Calculated properties

At the r²SCAN+rVV10 level, Au6Cd7F2 (gold cadmium fluoride) (space group Immm, orthorhombic) shows a density ρ of 12.68 g/cc, an energy relative to competing phases of 65 meV/atom, a cohesive energy Ec of 2.88 eV atom⁻¹ and an electronic density of states at the Fermi level N(EF) of 0.25 per eV per atom.